Calculated properties

We ran SCAN on ordered ZnTe₀.₂₅S₀.₂₅Se₀.₅ (space group P1) (remark: doubtful: it includes the strain energy of another functional's geometry) and found that its total energy with respect to the Pm configuration with 62% unlike-atom pairs is -4.118 meV per atom.